First-principles data

Hf2TaV3O14 (R-3)
functional: r²SCAN+U
unit cell volume (hexagonal axes): 2141 Å³
number of atoms in the cell: 120

RbZn2BO3Cl2 (R32)
functional: SCAN
unit cell volume (hexagonal axes, 27 atoms): 580.3 Å³

cristobalite-type boron arsenate
functional: r2SCAN
unit cell volume: 137.0 Å³
number of formula units Z: 2

CsGdHgSe3 (Cmcm)
functional: PBE+U
unit cell volume (24 atoms): 801.4 Å³